Compound & Space group & Case & Functional & Remark & Result \\
\hline
wurtzite ZnO & P63mc & interstitial Mn & HSE & - & E_ZPL (electron capture, initial charge +3) 2.35 eV; reorganisation energy λ for electron capture by a centre of charge +3 1.39 eV; ⟨ħω⟩ (e⁻ capture, initial q = +3) 63 meV; lower limit on the Huang–Rhys factor for electron capture by a center of charge +3 22.0; classical electron capture barrier ΔEb (initial charge +3) 0.17 eV; emission FWHM at 300 K for electron capture in charge state +3 0.76 eV \\
Ca₃ZrRh₄ & P4/mmm & - & r²SCAN & - & first-neighbor distance r(Zr–Rh) 2.78 Å; first-neighbor distance r(Ca–Rh) 2.90 Å \\
TiF & R-3m & -1% biaxial strain in the (0001) plane & r²SCAN+D3(BJ) & - & strain along the (0001) plane normal 0.749 % \\
Ag₂HgSiSeS₃ & Cm & - & r²SCAN & - & energy above hull (E_hull) 29 meV atom⁻¹; cohesive energy per atom 3.17 eV atom⁻¹; crystallographic density Dx 5.56 g cm⁻³; E_form (SOC) -0.391 eV atom⁻¹ \\
Sc₃Zr₃Ni₂H & Cm & - & r²SCAN & the magnetic order is undecided & maximum local magnetic moment 0.09 μB; magnetization 0.05 T; absolute spin polarisation at the Fermi level 3 % \\
Fe₄Co₈Ga₃Ge & R-3m & - & r²SCAN & - & formation energy -0.25 eV atom⁻¹ \\
hexagonal GaN & - & Sn substituting for Ga adjacent to Ge substituting for Ga & HSE & - & E_bind (Ge_Ga⁺ + Sn_Ga⁺ → (Ge_Ga–Sn_Ga)²⁺, positive = bound) -0.46 eV \\
La₆CuTe₅ & C2/m & - & r²SCAN+rVV10 & - & PDOS(EF) of lanthanum 5d orbitals per eV per atom of La 0.80; PDOS(EF) of lanthanum 4f orbitals per eV per atom of La 0.12; PDOS(EF) of copper 3d orbitals per eV per atom of Cu 0.078; PDOS(EF) of tellurium 5s orbitals per eV per atom of Te 0.005; PDOS(EF) of tellurium 5p orbitals per eV per atom of Te 0.086 \\